First-principles data

According to r²SCAN, NiPd6Bi4Te4 (P3m1, no. 156) has a cell volume (15 atoms) of 338.4 Å³ and a volume per atom of 22.56 Å³.
At the GGA-PBEsol level, BaWN3 (C2/m, no. 12) shows a cell volume of 331.3 Å³, a number of atoms in the cell of 20 and a volume per atom of 16.57 Å³.
At the HSE level, SrPbGe2O6 (Fm-3m) shows a cell volume of 445.1 Å³ and a number of formula units Z of 4.
At the GGA-PBEsol level, SrCa2Al2As4 (C2/m, no. 12) shows a cell volume (Z = 2) of 461.1 Å³.
According to r²SCAN, MgRhCuAg (F-43m, no. 216) has a cell volume of 232.2 Å³ and a number of formula units Z of 4.
According to r²SCAN, KSrSiTe3 (C2/m, no. 12) has a cell volume of 935.3 Å³ and a number of formula units Z of 4.
At the DFT-LDA level, InBr (Cmcm, no. 63) shows a cell volume (Z = 4) of 227.1 Å³.
At the rev-vdW-DF2 level, YRhAuCu (Pmmm) shows a cell volume of 67.60 Å³ and a number of atoms in the cell of 4.
According to r²SCAN, NiNb (P21/m, no. 11) has a cell volume (4 atoms) of 56.38 Å³.
According to optB88-vdW, V5Cu (Cmmm, no. 65) has a cell volume of 158.6 Å³ and a number of atoms in the cell of 12.
According to r2SCAN+U, Cr2O3F (Pc, no. 7) has a cell volume (12 atoms) of 119.6 Å³.
According to PET-OMat-S (machine-learned potential), GaAlSb2 (P3m1, no. 156) has a cell volume (12 atoms) of 361.8 Å³.
According to PET-MAD-S 1.6 (machine-learned potential), Cs2PbCl2At2 (I4/mmm, no. 139) has a cell volume (14 atoms) of 639.9 Å³.
According to HSE, Sr2BiI (R-3m) has a cell volume (hexagonal axes, Z = 3) of 498.3 Å³.
At the HSE level, Fr2PtH2 (I4/mmm, no. 139) shows a cell volume of 284.4 Å³, a number of atoms in the cell of 10 and a volume per atom of 28.44 Å³.
At the PET-OMat-S (machine-learned potential) level, Fe3CoPdNi (Amm2, no. 38) shows a cell volume of 145.7 Å³, a number of formula units Z of 2 and a volume per atom of 12.15 Å³.